First-principles data

[r2SCAN] Pd6Au5In (space group Cmmm): mean interband ε2 from 800 to 2500 nm = 26
[r2SCAN] TiFeCoAl (space group F-43m): mean electronic permittivity = 35.60
[r2SCAN] ordered Ga0.5Al0.5BAs2 (space group Ima2): calculated band gap = 0.72 eV
[r2SCAN] 2H Cu3Al martensite: density = 7.50 g/cm³, energy above competing phases = -2 meV/atom, cohesive energy = 4.02 eV/atom, states at Fermi level = 0.32 per eV per atom
[r²SCAN+U] orthorhombic lanthanum manganite: nearest neighbours (Mn–O) = 1.99 Å, nearest neighbours (La–O) = 2.42 Å
[r2SCAN] Sc3Ir2Zn (space group Cmmm): mean Bader basin volume (Sc) = 10.2 Å³, mean Bader basin volume (Ir) = 26.0 Å³, mean Bader basin volume (Zn) = 19.8 Å³
[r2SCAN] MnCo3 (space group Immm): elastic constant (C44) = 64.1 GPa, elastic constant (C55) = 150 GPa, elastic constant (C66) = 144 GPa
[r2SCAN] KCuHfS3 (space group Cmcm), gap: HSE06, wavelength: 589, thickness: 500: calculated Kane energy of the transition across the least direct gap = 0.13 eV